Task: estimate the DFT-r2SCAN result for PdY5Se4 (space group C2/m).
Answer: Y 4d projected DOS at the Fermi level (states/eV per Y atom) 0.77, Pd 4d projected DOS at the Fermi level (states/eV per Pd atom) 0.091 and Se 4p projected DOS at the Fermi level (states/eV per Se atom) 0.076

Q: What does a thermal average over PBEsol's bands (fitted to HSE06's) give for Ti3GeO8 (space group C222)?
A: The conductivity effective mass of holes from the HSE06 band structure is 3.496 m_0.

Experimentally, Fe0.8Rh0.2 (alloy) has a saturation moment per atom of 2.42 μB.
Task: estimate the DFT-r2SCAN result for RhFe4 (space group R-3m).
Answer: Js 2.29 T and spin polarization ratio at the Fermi level -30 %

Q: What does DFT-r2SCAN give for Au5Y4Ca (space group P4/mmm)?
A: The interband contribution to ε2 at 0.5 eV is 84, the interband contribution to ε2 at 0.75 eV is 44, the interband contribution to ε2 at 1 eV is 22, the interband contribution to ε2 at 1.25 eV is 9.9, the interband contribution to ε2 at 1.5 eV is 6.4 and the interband contribution to ε2 at 2 eV is 5.2.

Q: What does r2SCAN+rVV10 give for Ba3UZrS6 (space group R-3c)?
A: The DOS effective mass md* of the conduction band is 2.5 m_0, the electron effective density of states (Nc) at 300 K is 1e+20 per cm³, the energy offset of the next same-spin conduction band is 0.00 eV, the energy of the opposite-spin conduction band minimum above the CBM is 0.01 eV, the hole effective mass mp* is 1.0 m_0 and the density of states effective mass of holes is 3.9 m_0.

Task: estimate the r2SCAN+rVV10 result for Er2BaTe4 (space group Pnma).
Answer: closest Er–Te contact distance 3.01 angstrom and closest Ba–Te contact distance 3.51 angstrom

Q: What does DFT-r2SCAN give for Ag3Au2Ga3 (space group Cmcm)?
A: The reflectivity for light of wavelength 450 nm is 68 %, the reflectivity for light of wavelength 550 nm is 73 %, the reflectivity for light of wavelength 633 nm is 76 % and the reflectivity for light of wavelength 650 nm is 75 %.

Q: What does DFT-r2SCAN give for Zr3HfSiC2 (space group Cmcm)?
A: The a-axis length is 3.422 angstrom, the lattice parameter b is 11.26 angstrom, the lattice constant c is 11.63 angstrom, the D_calc is 7.476 g/cc and the average nearest-neighbour interatomic distance is 2.357 angstrom.

Experiment gives unstrained CuSbS2 (Pnma) a smallest direct gap of 1.6 eV (300 K, optical absorption).
Task: estimate the GW (G₀W₀@r2SCAN) result for chalcostibite CuSbS2 (space group Pnma) (uniaxially strained by +0.5% along [001]).
Answer: computed lowest direct band-gap energy E_dir 1.178 eV

Task: estimate the r2SCAN+U result for EuCuW2O8 (space group P-1).
Answer: closest W–O contact distance 1.75 angstrom, closest Cu–O contact distance 1.88 angstrom and closest Eu–O contact distance 2.38 angstrom

Q: What does DFT-r2SCAN give for LuCaPO (space group R-3m)?
A: The orientationally averaged effective hole mass (harmonic average) is 2.010 m_0.

Q: What does DFT-r2SCAN give for YSe2 (space group P21/c)?
A: The computed bandgap energy is 0.29 eV.

Q: What does DFT-r2SCAN give for a vanadium-for-zirconium substitution in a-ZrO2 (averaged over sites) (remark: the same calculation in HSE06 failed its lab check; a learned potential made the glass)?
A: The (0/1+) donor level above the valence band is 1.55 eV, the (1-/0) acceptor level above the valence band is 2.27 eV and the (2-/1-) double acceptor level above the valence band is 3.53 eV.

Task: estimate the DFT-r2SCAN result for CoAlSi (space group P21/m).
Answer: elastic constant C46 -16.8 GPa

Task: estimate the AM05 result for L21 SnTiRu2.
Answer: average volume per atom 15.0 Å³ per atom

Task: estimate the r2SCAN+U result for Zn2MnP2O8 (space group P21/c).
Answer: G 29.9 GPa, Young's modulus (Y) 79.5 GPa, lateral contraction ratio ν 0.33, D_calc 3.79 g/cc, incompressibility K 71.8 GPa and elastic anisotropy (universal index) 0.82

Q: What does PET-OMAD-S (machine-learned potential) give for a (110)-oriented surface of CuAgY (space group I4mm) (5.0 Å thick layer)?
A: The surface energy σ is 0.95 J m-2.

Q: What does DFT-PBEsol give for Ta2NbHfGe2 (space group Cmcm) (at 2.5 gigapascals)?
A: The lowest Γ-point phonon frequency excluding acoustic modes (imaginary reported as negative) is -50.00 cm^-1.

Q: What does DFT-r2SCAN give for pyrite-type PdS2?
A: The unscreened Drude plasma frequency ħω_p is 4.74 eV, the lowest-energy plasmon is 1.84 eV, the spectral width of the transmission window above the plasmon is 0.00 eV, the percentage of solar radiation absorbed by an opaque slab is 45 %, the visible transmittance T_vis at a film thickness of 10 nm is 52 % and the avg. Im ε_inter for λ from 800 to 2500 nm is 16.

Task: estimate the DFT-r2SCAN result for GaSc4S3 (space group I4/mmm).
Answer: ρ(300 K) for 8 nm × 8 nm wire from r2SCAN 50.4 μΩ cm

Q: What does r2SCAN+rVV10 give for C16H8Br2N2 (space group Cc)?
A: The closest C–H contact distance is 1.08 angstrom, the closest C–N contact distance is 1.16 angstrom, the shortest C–C bond length is 1.34 angstrom and the closest C–Br contact distance is 1.87 angstrom.

Task: estimate the r2SCAN+rVV10 result for aluminum antimonide (110) [F-43m]/strontium oxide (100) [Fm-3m].
Answer: ideal work of separation (W_sep) 0.751 J m-2, shortest distance across the interface 1.80 angstrom and interface dipole 3.11 eV

Q: What does r2SCAN + spin-orbit coupling give for AgScCr2O8·2H2O (space group P-1) (remark: The undoped crystal's own electrons and holes change the coefficient by 10 μV/K or more up to 10¹⁸ per cm³ at 900 K, and the second set's often at heavier doping and lower temperature too. Those values hang on the gap, and on giving electrons and holes the same relaxation time. r2SCAN usually makes a gap too narrow. HSE06 gives these bands a gap of 2.81 eV; The holes are so heavy that they may hop rather than move in bands, which the calculation assumes)?
A: The undoped Seebeck coefficient at 900 K in the density-of-states scattering model is -636 uV/K.

Q: What does DFT-PBEsol give for PbHgSe (space group P3m1) (keeping the HgSnSe lattice)?
A: The bulk modulus B is 43 GPa.

Task: estimate the DFT-r2SCAN result for spinel Co3Se4 (space group Fd-3m) (at 300 K).
Answer: frequency ω at which the normalized cumulative κL reaches 50% 60 cm^-1 and frequency ω at which the normalized cumulative κL reaches 90% 145 cm^-1

Task: estimate the HSE06 + spin-orbit coupling result for electron carriers in AgF (space group Pm-3m).
Answer: thermoelectric power at 600 K and a carrier density of 1e+18 cm⁻³ -451 uV/K, thermoelectric power at 600 K and a carrier density of 1e+19 cm⁻³ -257 uV/K and thermoelectric power at 600 K and a carrier density of 1e+20 cm⁻³ -94 uV/K

Task: estimate the DFT-HSE06 result for Cs12P4O3Se5S8 (space group P1).
Answer: computed Eg^dir 3.34 eV and computed band gap in the presence of spin-orbit coupling 3.25 eV

Task: estimate the DFT-r2SCAN result for AlBaNaH6 (space group Pnma).
Answer: mean ΔE for complete H2 loss 1.05 eV per molecule and relative mass loss Δm/m0 on full H2 removal 3.13 %

Task: estimate the r2SCAN+rVV10 result for ThSrNa2Br8 (space group P2/m).
Answer: ΔE_hull 67 meV/atom, cohesive energy per atom 3.83 eV atom⁻¹, D_calc 4.06 g/cc and formation energy with SOC -1.961 eV atom⁻¹

Q: What does DFT-PBEsol give for CaAgSi3 (space group I4mm)?
A: The lowest Γ-point phonon frequency excluding acoustic modes (imaginary reported as negative) is 92.28 cm^-1, the phonon-limited in-plane resistivity ρab at 300 K is 17.04 μΩ cm, the c-axis resistivity due to electron-phonon scattering at 300 K is 81.42 μΩ cm, the electron-phonon coupling parameter is 0.619 and the mean free path le of conduction electrons at 300 K is 7.664 nm.

Q: What does r2SCAN+rVV10 with HSE06 band edges give for hydrogen in an interstitial position in AgK2As3Se6 (space group P21/c) (at the chemical potential limit most favorable to the defect)?
A: The defect formation energy at the valence band maximum (q = +1) is 0.55 eV, the defect formation energy at the valence band maximum (q = 0) is 1.97 eV and the defect formation energy at the valence band maximum (q = -1) is 2.35 eV.

Q: What does DFT-PBEsol give for AlRe2V2W (space group Imm2) (periodic 1/1 multilayer)?
A: The average volume per atom is 14.6 Å³ per atom.